Simulation summary

Ti2LaCaO6 [Pmn21], (100) surface plane, terminated by CaLaO2 over 2 O
functional: r²SCAN
work function: 1.93 eV